Computed values

Calculations on Au4Se4Br3Cl (P1) with HSE06+D3(BJ) yield a shear modulus (Hill average) of 12.30 GPa, a Young's modulus (Hill average) of 31.85 GPa, a highest zone-centre vibration of the computed cell of 337.8 cm⁻¹, an energy of mixing from AuSeCl and AuSeBr in the P-1 structure of 0.702 meV/atom, a Poisson's ratio (Hill average) of 0.294 and a longitudinal speed of sound in a polycrystal of 2.407 km/s.